Simulation summary

formula & space group & functional & remark & result \\
\hline
Rb$_2$TbSbTe$_4$ & No. 10 & DFT-HSE06 & 4f levels left out & computed direct gap E$_g$^dir 1.80 eV \\
Cs2Rb2PdTe2Cl2 & Cmmm & rev-vdW-DF2 & - & computed direct gap E$_g$^dir 1.21 eV \\
NaSiB6 & Cmcm & DFT-HSE06 & - & computed direct gap E$_g$^dir 3.04 eV \\
K$_6$MnTe$_4$ & No. 186 & DFT-HSE06 & - & computed direct gap E$_g$^dir 2.55 eV; computed band gap including spin-orbit coupling 2.47 eV \\
Ba$_2$GeTe$_2$Se$_2$ & No. 11 & GW (G0W0@r2SCAN) & - & computed direct gap E$_g$^dir 2.08 eV; Z(VBM) 0.77; quasiparticle weight at the conduction band minimum 0.79; computed band gap including spin-orbit coupling 1.96 eV; computed lowest direct energy gap with spin–orbit effects 1.96 eV \\